At the DFT-r2SCAN level, La2O8Ti2Zn (P-4m2) shows a most intense Raman peak of 292 cm^-1, a % of total integrated Raman intensity in the dominant peak of 17, a Raman scattering efficiency of the most intense mode of 310 ×10⁻⁹ per cm per sr, a Raman efficiency (total) of 1800 ×10⁻⁹ per cm per sr and an average electronic permittivity ε_el of 4.80.
At the DFT-r2SCAN level, Zr5Mo (P4/mmm) shows a mean Bader effective charge Q_B of Zr of 0.27 e and a mean Bader effective charge Q_B of Mo of -1.37 e.
According to DFT-r2SCAN, B2GaNi5 (Immm) has an electric field gradient (EFG) V_zz at gallium nuclei of -4.18 ×10²¹ V/m², an electric field gradient asymmetry η at the gallium nucleus of 0.19, an unsigned quadrupole coupling constant (QCC) of Ga of 17.3 MHz, a highest pure quadrupole resonance frequency of gallium of 8.69 MHz, an electric field gradient (EFG) V_zz at boron nuclei of -0.31 ×10²¹ V/m² and an electric field gradient asymmetry η at the boron nucleus of 0.25.
At the r2SCAN+U level, CrF5Rb (Pmc21) shows a largest local moment of 1.59 Bohr magnetons, a magnetic polarization J of 0.00 T and an E(lowest non-FM order) − E(FM) of -4 meV per magnetic atom.
At the r2SCAN+rVV10 shifted to the HSE06 gap level, CaSe4ThTl2 (P2/m) shows a theoretical onset energy in excess of the band gap E_g of 1.01 eV, a direct-transition absorption onset at α = 10 × 10⁴ cm⁻¹ of 3.38 eV, an α at 589 nm (direct transitions only) of 0.036 per μm and a theoretical maximum power conversion efficiency of a 0.5 μm thick solar cell from direct absorption of 5.0 %.
According to DFT-PBEsol, AlAu2Ti (P4/mmm) has a volume of 16.2 Å^3/atom.
At the DFT-r2SCAN level, ilmenite-type MgGeO3 (R-3) shows an average QTAIM atomic volume of Mg of 4.6 Å^3, an average QTAIM atomic volume of Ge of 6.2 Å^3 and an average QTAIM atomic volume of O of 12.6 Å^3.
At the DFT-HSE06 level, CaLaN3Nb2O3 (Pm) shows an E_f of -2.15 eV atom⁻¹.